DFT results

tetragonal Ca3Ni4Cu4 in I-42m, Ag at the Cu position, 1 of 12 replaced | r²SCAN | substitution energy E_sub 0.08 eV
monoclinic CdInGaO4 in Cm, H at the O position (next to 2 Cd, 1 Ga and 1 In), 1 of 16 replaced | DFT-LDA (remark: doubtful: it includes the strain energy of another functional's geometry) | substitution energy E_sub 3.40 eV
hexagonal KLiS in P63/mmc, Br at the S position, 1 of 8 replaced | r²SCAN | substitution energy E_sub 1.57 eV
cubic LiCu2Si in Fm-3m, Cd at the Cu position, 1 of 16 replaced | r2SCAN+rVV10 (remark: doubtful) | substitution energy E_sub 1.20 eV
cubic Mn3GeC in Pm-3m, Sn at the Ge position, 1 of 7 replaced | GGA-PBEsol | substitution energy E_sub 0.24 eV
Ti4Pt3 in R-3, Mn substituting for Ti (site 2 of 3), 1 in 16 | GGA-PBEsol | substitution energy E_sub 0.65 eV
monoclinic PbS in P21/m, Au at the Pb position (6-fold site), 1 of 16 replaced | GGA-PBEsol | substitution energy E_sub 1.77 eV
CaScTiPt2 in I-4m2, Ta substituting for Sc, 1 in 5 | r2SCAN+SOC (remark: doubtful: it includes the strain energy of another functional's geometry) | substitution energy E_sub 1.09 eV